According to HSE06+SOC, Th2AlH4 (I4/mcm) has a undoped carriers of each sign (300 K) of 1.6e+21 per cm³, a undoped carriers of each sign (600 K) of 1.6e+21 per cm³ and a undoped carriers of each sign (900 K) of 1.7e+21 per cm³.

According to r2SCAN+SOC, WMnAs$_2$ (Pmn2$_1$) has a spin magnetisation of 0.56 T.

At the r2SCAN+SOC level, holes in CsS$_3$ (P$\bar{1}$) shows a Seebeck coefficient at 300 K (doping 1e+18 per cm³) of 632 μV/K, a Seebeck coefficient at 300 K (doping 1e+19 per cm³) of 434 μV/K and a Seebeck coefficient at 300 K (doping 1e+20 per cm³) of 236 μV/K.

At the HISS level, stannite-type Cu2ZnGeS4 (+1.6% [001] uniaxial strain) shows a computed smallest direct gap of 2.381 eV, an energy relative to the unstrained cell of 0.984 meV/atom and a uniaxial stress, positive in tension of 1.070 GPa. Experiment gives unstrained Cu2ZnGeS4 (stannite, I-42m) a band gap of 2.25 eV (300 K, direct).

According to HSE06 hybrid DFT, BaSr$_2$MgBi$_2$O (I4mm) has a computed band gap of 0.4 eV.

According to r2SCAN meta-GGA, Zr$_{12}$AuIn$_3$ (P4/mmm) has a width of hyperbolic range of 0.00 eV and a mean interband ε2 from 800 to 2500 nm of 52.

At the HSE06 hybrid DFT level, SmPN$_3$ (C2/c) (remark: 4f levels left out) shows a computed least direct gap of 2.43 eV.

According to r2SCAN meta-GGA, Sc$_4$AuZnC$_2$ (P$\bar{6}$m2) has a states at Fermi level with spin-orbit coupling of 0.36 per eV per atom.

At the r2SCAN+U level, RbBaPuBr$_6$ (P$\bar{3}$1c) shows an energy above hull of 44 meV/atom and a density of 4.01 g/cm³.

According to DFT (PBEsol), HfTaNbC$_3$ (I4mm) has a resistivity at 300 K of 20 μΩ cm.

At the r2SCAN+rVV10 level, the neutral point defect V$_{O}$ (site 2 of 4) in Na$_2$MnSiO$_4$ (Pc) (32-atom cell, from the pure elements) (remark: doubtful: it includes the strain energy of another functional's geometry) shows a formation energy of 5.8 eV.

According to r2SCAN meta-GGA, K$_2$Cr$_2$HAsO$_{10}$ (P3$_2$21) has a nearest neighbours (H–O) of 1.20 Å, a nearest neighbours (Cr–O) of 1.60 Å, a nearest neighbours (As–O) of 1.67 Å and a nearest neighbours (K–O) of 2.71 Å.

At the r2SCAN meta-GGA level, La$_2$AuP$_2$O (C2/m) shows a computed band gap with spin-orbit coupling of 0.00 eV.

At the HSE12s level, LaTiGe(100) (P4/nmm) (8.2 Å film) shows a net magnetic moment of 0.4 μB per atom.

According to r2SCAN+rVV10, C18H22N2O6 (C2) has a bulk over shear modulus of 2.58, a longitudinal sound speed of 3.64 km/s, a transverse sound speed of 1.84 km/s, a mean sound speed of 2.06 km/s, a Debye temperature of 295 K and a minimum lattice thermal conductivity of 0.94 W/(m K).

At the r2SCAN meta-GGA level, LaGe$_5$ (Immm) shows a superconducting gap of 1.3 meV, a gap spread of 40 %, a London penetration depth of 46 nm, a coherence length of 65 nm, a Sommerfeld coefficient with phonon enhancement of 13 mJ/(K² mol of formula units) and a states of both spins at Fermi level of 0.43 per eV per atom.